BeSnAsP [Cc]
functional: r2SCAN, on the structure from r2SCANh, of the electrons alone, at long wavelengths
n_r2SCAN: 3.246
Δn (r2SCAN): 0.124